Computed values

1. V5Pt (Cmmm): PET-MAD-S 1.6 (machine-learned potential) unit cell volume (Z = 2) 162.5 Å³